1. Sc2Na3SbTe6 (C2/m, No. 12): r2SCAN+rVV10 m_h at 5° to [100] 0.52 m₀, m*_h,b 0.75 m₀, hole effective mass at 5° from the c* axis 4.8 m₀
2. radium scandium fluoride (RaSc2F8) (C2/m, No. 12): r²SCAN hole effective mass at 26° from the c* axis 7.6 m₀, m*_h,b 17 m₀, effective mass of holes at an angle of 4° to [10−1] 19 m₀